NbPt (P4/nmm) | MS-PBEl | D(E) averaged from about 0.2 eV below to about 0.2 eV above EF: 0.643 states/eV per atom | average Fermi velocity: 4.821 10⁵ m/s
Ir4AlB3 (Pmmm) | DFT (r2SCAN) | ρ: 15 g/cm^3
Cd5TeS4 (No. 160), holes in the valence band | HSE06 + spin-orbit coupling | max. power factor/τ (T = 300 K): 3.0 ×10¹⁰ W/(m K² s) | max. power factor/τ (T = 600 K): 5.1 ×10¹⁰ W/(m K² s) | max. power factor/τ (T = 900 K): 6.7 ×10¹⁰ W/(m K² s)
RbKBr2 (No. 123) | r2SCAN+rVV10 | formation energy per atom: -2.0 eV/atom
Sr2Cu (I4/mcm), (101) surface, 12.9 Å film | HSEsol | D(E) averaged from about 0.2 eV below to about 0.2 eV above EF: 0.616 states/eV per atom
SrLaAgSe3 (No. 62) | r2SCAN+rVV10 | linear pressure coefficient of Eg: -34.4 meV/GPa | calculated derivative of the band gap with respect to ln V: 1.58 eV | calculated direct-gap volume deformation potential aV: 1.58 eV | bulk modulus −V(∂P/∂V): 45.9 GPa
MoSeS (No. 164), fluorine-on-selenium substitution (F_Se) | r2SCAN+rVV10 with HSE06 band edges | number of unpaired electrons in the +1 charge state: 0.00 | number of unpaired electrons in the 0 charge state: 1 | number of unpaired electrons in the -1 charge state: 0.00
SrMg2In2 (No. 129) | DFT (r2SCAN) | Drude plasma frequency: 4.84 eV | Fermi velocity vF (rms): 7.27 ×10⁵ m/s | ρ0 × λ: 15.9 ×10⁻¹⁶ Ω m² | min. plasma freq.: 3.47 eV | max. plasma freq.: 5.40 eV | product of resistivity and electron mean free path along the most favourable axis: 13.0 ×10⁻¹⁶ Ω m²
C4H8CdCl2N8 (P21/c) | r2SCAN+rVV10 | incompressibility: 21 GPa
Sc3RuIn3Ge2 (No. 189) | DFT (r2SCAN) | intensity reflection coefficient at 450 nm: 53 % | intensity reflection coefficient at 550 nm: 51 % | intensity reflection coefficient at 633 nm: 47 % | intensity reflection coefficient at 650 nm: 47 %
LaPd4Zn (No. 65) | DFT (r2SCAN) | a: 5.548 Å | unit-cell parameter b: 8.779 Å | c: 4.467 Å | ρ: 9.617 g/cm^3 | mean nearest-neighbour distance: 2.675 Å | shortest Pd–X distance (X any atom): 2.596 Å
K4Er3ScO8 (No. 166) | DFT (r2SCAN) | energy spacing of the two uppermost valence bands: 0.00 eV
Ca2Pd4Sn3Ge (P-4m2) | DFT (r2SCAN) | imaginary part of the interband dielectric function at 3 eV: 4.5 | imaginary part of the interband dielectric function at 5 eV: 7.2
Ti2WAl9 (No. 69) | PET-OMat-S (machine-learned potential) | lowest zone-centre optic mode frequency (negative when imaginary): 114.5 cm⁻¹
B2 AuZn | DFT (r2SCAN) | maximum phonon frequency: 170 cm⁻¹ | mean phonon frequency: 97 cm⁻¹ | first-moment Debye temperature: 187 K | width of the largest phonon bandgap: 22 cm⁻¹ | zero-point energy: 18.1 meV atom⁻¹ | isochoric specific heat capacity (298 K): 0.186 kJ/(kg K)
BaZr(PO4)2 (No. 164) | DFT (r2SCAN) | average electronic contribution to the dielectric constant: 2.92
Ca2GaGe (No. 11) | DFT (r2SCAN) | magnitude of the Ge quadrupole coupling constant: 8.60 MHz | max. NQR freq. (Ge): 1.43 MHz
C6H7ClN2O2 (No. 2) | r2SCAN+rVV10 | stiffness coefficient c45: -3.0 GPa | stiffness coefficient c46: 1.3 GPa | stiffness coefficient c56: -1.5 GPa
Ca7Sn2GeN2 (No. 65) | DFT (r2SCAN) | stiffness coefficient c44: 41.3 GPa | stiffness coefficient c55: 46.1 GPa | stiffness coefficient c66: 47.1 GPa
LaSc2Zr (No. 160) | DFT (r2SCAN) | lanthanum site moment: 0.05 μ_B
Bi3Al5O12 (No. 230) | DFT (r2SCAN) | one-dimensional r.m.s. amplitude of vibration of bismuth atoms at 0 K: 0.033 Å | one-dimensional r.m.s. amplitude of vibration of aluminum atoms at 0 K: 0.043 Å | one-dimensional r.m.s. amplitude of vibration of oxygen atoms at 0 K: 0.054 Å
FeTa2S6 (Cm), at 600 K | r2SCAN+rVV10 | median vg of heat-carrying phonons along the κ_max direction: 2.7 km/s | median τph (heat carriers, highest-κ direction): 20 ps
FrAmNb2O7 (No. 26) | DFT (r2SCAN) | convex hull distance ΔE_hull: 17 meV atom⁻¹ | ρ: 7.42 g/cm^3 | heat of formation with spin-orbit effects included: -2.957 eV/atom
Ga2Ge2O7 (P2/m) | DFT (r2SCAN) | modulus of rigidity: 101 GPa | Young's modulus: 258 GPa
RhAg (No. 221) | TPSS | average volume per atom: 16 Å^3/atom
YMgRu (P-62m) | DFT (r2SCAN) | optical absorption per unit volume of a small spherical particle in water between 400 and 700 nm: 14 μm²/μm³ | optical absorption per unit volume of a small spherical particle in water between 700 and 1350 nm: 4.0 μm²/μm³
Sr2Au6Ga3 (No. 167) | DFT (r2SCAN) | incompressibility: 89 GPa
Zn3Te2Se (No. 9) | r2SCAN + spin-orbit coupling | intrinsic conductivity per unit relaxation time (σ/τ) at T = 900 K: 0.00027 ×10¹⁸ per Ω m s
C13H10BrNO2 (No. 2) | r2SCAN+rVV10 | formation energy per atom: -0.2 eV/atom
PbCu4(AsO4)3 (No. 2) | DFT (r2SCAN) | modulus of rigidity: 37.0 GPa | Young's modulus: 96.4 GPa | lateral contraction ratio ν: 0.30 | ρ: 5.85 g/cm^3 | bulk modulus −V(∂P/∂V): 76.1 GPa | A^U: 0.84
Ag2BeSnTe4 (No. 121), at 300 kelvin | r2SCAN+rVV10 | lattice thermal conductivity along the a axis: 2.2 W/m-K | phonon thermal conductivity along b: 2.2 W/m-K | lattice thermal conductivity κl in the c direction: 1.5 W/m-K
GaPO3Se (No. 1) | hybrid DFT (HSE06) | ε_inf: 3.11 | index of refraction: 1.76 | refractive index anisotropy (Δn): 0.273 | R (below Eg): 0.076 | electronic polarisability: 10.5 Å³ per formula unit